Calculated properties

Task: estimate the r²SCAN+rVV10 with HSE06 band edges result for the cuprite Cu2O(110)/rhombohedral RbPrSe2(10-14) interface (remark: 4f levels left out).
Answer: VBO (Cu2O − RbPrSe2) 0.23 eV and CBO (Cu2O − RbPrSe2) -0.33 eV

Task: estimate the r²SCAN+rVV10 with HSE06 band edges result for R-3m SnSb2Te4(0001) on I-42d CuAlTe2(110).
Answer: VBO (SnSb2Te4 − CuAlTe2) 0.0740 eV and CBO (SnSb2Te4 − CuAlTe2) -1.82 eV

Q: What does r²SCAN+rVV10 with HSE06 band edges give for the β-SiB3(110)/post-perovskite CaPtO3(010) interface?
A: The VBO (SiB3 − CaPtO3) is 0.94 eV and the CBO (SiB3 − CaPtO3) is 0.02 eV.

Task: estimate the r²SCAN+rVV10 with HSE06 band edges result for the pyrite-type RuTe2(110)/monoclinic HfSe3(001) interface.
Answer: VBO (RuTe2 − HfSe3) -0.545 eV and CBO (RuTe2 − HfSe3) -0.671 eV

Task: estimate the r²SCAN+rVV10 with HSE06 band edges result for the cubic SrF2(111)/tetragonal Ba2ZnN2(101) interface.
Answer: VBO (SrF2 − Ba2ZnN2) -6.44 eV and CBO (SrF2 − Ba2ZnN2) 1.45 eV

Task: estimate the r²SCAN+rVV10 with HSE06 band edges result for P3121 Se(10-10) on R-3m RbHoS2(10-11) (remark: 4f levels left out).
Answer: VBO (Se − RbHoS2) 0.24 eV and CBO (Se − RbHoS2) -1.35 eV

Task: estimate the r²SCAN+rVV10 with HSE06 band edges result for the cubic ZnGa2O4(100)/tetragonal Ba2PbO4(001) interface.
Answer: VBO (ZnGa2O4 − Ba2PbO4) -2.41 eV and CBO (ZnGa2O4 − Ba2PbO4) -0.402 eV

Task: estimate the r²SCAN+rVV10 with HSE06 band edges result for R-3c Fe2O3(0001) on R-3c Ga2O3(0001).
Answer: VBO (Fe2O3 − Ga2O3) 0.837 eV and CBO (Fe2O3 − Ga2O3) -0.354 eV

Task: estimate the r²SCAN+rVV10 with HSE06 band edges result for the cubic BAs(111)B/trigonal Pr2O3(0001) interface (remark: 4f levels left out).
Answer: VBO (BAs − Pr2O3) 2.91 eV and CBO (BAs − Pr2O3) -0.530 eV

Task: estimate the HSE result for the cubic AlSb(110)/chalcopyrite CuInTe2(110) interface.
Answer: VBO (AlSb − CuInTe2) -0.03 eV

Q: What does r²SCAN+rVV10 with HSE06 band edges give for the cubic MgS(100)/rhombohedral GeTe(11-20) interface?
A: The VBO (MgS − GeTe) is -1.33 eV and the CBO (MgS − GeTe) is 1.80 eV.

Q: What does r²SCAN+rVV10 with HSE06 band edges give for the trigonal CaCd2P2(10-11)/β-Ba2TiO4(001) interface?
A: The VBO (CaCd2P2 − Ba2TiO4) is 3.08 eV and the CBO (CaCd2P2 − Ba2TiO4) is -1.07 eV.

Task: estimate the r²SCAN+rVV10 with HSE06 band edges result for the palmierite-type Ba3P2O8(0001)/rhombohedral Al2O3(0001) interface.
Answer: VBO (Ba3P2O8 − Al2O3) 0.138 eV and CBO (Ba3P2O8 − Al2O3) -0.999 eV

Q: What does r²SCAN+rVV10 with HSE06 band edges give for Fm-3m HfO2(110) on Pbcn Rh2O3(001)?
A: The VBO (HfO2 − Rh2O3) is -1.02 eV and the CBO (HfO2 − Rh2O3) is 1.85 eV.

Q: What does r²SCAN+rVV10 with HSE06 band edges give for the trigonal La2O3(0001)/tetragonal LaOF(101) interface?
A: The VBO (La2O3 − LaOF) is 0.0195 eV and the CBO (La2O3 − LaOF) is -1.10 eV.

Q: What does r²SCAN+rVV10 with HSE06 band edges give for Cmc21 SrBi2Ta2O9(100) on Cmc21 Bi2GeO5(100)?
A: The VBO (SrBi2Ta2O9 − Bi2GeO5) is -0.08 eV.

Q: What does r²SCAN+rVV10 with HSE06 band edges give for the cubic KCl(100)/half-Heusler YNiSb(100) interface?
A: The VBO (KCl − YNiSb) is -5.71 eV and the CBO (KCl − YNiSb) is 0.485 eV.

Q: What does r²SCAN+rVV10 give for the cubic AlAs(110)/tetragonal ZnGeAs2(110) interface (remark: not checked against measurements)?
A: The VBO (AlAs − ZnGeAs2) is -0.62 eV and the CBO (AlAs − ZnGeAs2) is 0.45 eV.

Q: What does r²SCAN+rVV10 with HSE06 band edges give for the monoclinic Gd3BiO3(20-1)/cubic Ge(111) interface, fit 2 (remark: 4f levels left out)?
A: The VBO (Gd3BiO3 − Ge) is 0.302 eV and the CBO (Gd3BiO3 − Ge) is 0.252 eV.

Task: estimate the r²SCAN+rVV10 with HSE06 band edges result for the orthorhombic SrBi2Ta2O9(100)/cubic MgAl2O4(100) interface.
Answer: VBO (SrBi2Ta2O9 − MgAl2O4) 0.111 eV and CBO (SrBi2Ta2O9 − MgAl2O4) -3.42 eV

Task: estimate the r²SCAN+rVV10 with dielectric-dependent hybrid r²SCAN band edges result for I-42d ZnSnP2(100) on F-43m ZnSe(100), fit 2 (remark: not checked against measurements).
Answer: VBO (ZnSnP2 − ZnSe) 0.45 eV and CBO (ZnSnP2 − ZnSe) -0.52 eV

Task: estimate the r²SCAN+rVV10 with HSE06 band edges result for P-4m2 AlInAs2(001) [zincblende (100)] on C2/m Ga2O3(100).
Answer: VBO (AlInAs2 − Ga2O3) 3.27 eV and CBO (AlInAs2 − Ga2O3) 0.50 eV

Q: What does r²SCAN+rVV10 with HSE06 band edges give for the trigonal ThCu2P2(0001)/cubic GaAs(111)B interface?
A: The VBO (ThCu2P2 − GaAs) is -0.0513 eV and the CBO (ThCu2P2 − GaAs) is -1.01 eV.

Q: What does r²SCAN+rVV10 with HSE06 band edges give for P4/nmm LaSF(001) on Imma Zn2SnO4(010) [spinel (110)]?
A: The VBO (LaSF − Zn2SnO4) is 0.80 eV and the CBO (LaSF − Zn2SnO4) is 0.34 eV.